We ran SevenNet-l3i5 (machine-learned potential) on K₂S₂O₅ (P2₁/m, monoclinic) and found that its volume of the unit cell (Z = 2) is 336.4 Å³ and its volume per atom is 18.69 Å³.
When fluorite-type nickel disilicide is calculated with vdW-DF2, the conventional cell volume (Z = 4) is 175.0 Å³ and the volume per atom is 14.59 Å³.